tetragonal HfMgN2 (space group I41/amd, tetragonal) by HSE06 + SOC → intrinsic σ/τ along the a axis at 900 K 0.00016 ×10¹⁸ per Ω m s, σ_cc/τ at zero doping and T = 900 K 5.3e-05 ×10¹⁸ per Ω m s